First-principles data

r2SCAN+rVV10 predicts that CsPbPSe4 (P21/m) has an EFG Vzz (Cs) of 6.00 ×10²¹ V/m², a Cs-site field-gradient asymmetry parameter of 0.84, a Cs NQCC (absolute value) of 0.498 MHz, a highest-frequency Cs NQR line of 0.099 MHz, an EFG Vzz (Pb) of 15.8 ×10²¹ V/m² and a Pb-site field-gradient asymmetry parameter of 0.34.

r2SCAN+rVV10 gives KNaPuSe3 (P21/m) an EFG Vzz (K) of -1.42 ×10²¹ V/m², a K-site field-gradient asymmetry parameter of 0.29, a K NQCC (absolute value) of 2.07 MHz, a highest-frequency K NQR line of 1.05 MHz, an EFG Vzz (Na) of -0.104 ×10²¹ V/m² and a Na-site field-gradient asymmetry parameter of 0.84.

r2SCAN+U+rVV10 gives sanguite (potassium trichloridocuprate(II)) an EFG Vzz (K) of -1.23 ×10²¹ V/m², a K-site field-gradient asymmetry parameter of 0.69, a K NQCC (absolute value) of 1.80 MHz, a highest-frequency K NQR line of 0.967 MHz, an EFG Vzz (Cu) of -11.6 ×10²¹ V/m² and a Cu-site field-gradient asymmetry parameter of 0.01.

r2SCAN+rVV10 predicts that La3As2Te (Immm) has an EFG Vzz (As) of 2.26 ×10²¹ V/m², an As-site field-gradient asymmetry parameter of 0.39, an As NQCC (absolute value) of 17.0 MHz, a highest-frequency As NQR line of 8.70 MHz, an EFG Vzz (Te) of -4.36 ×10²¹ V/m² and a Te-site field-gradient asymmetry parameter of 0.00.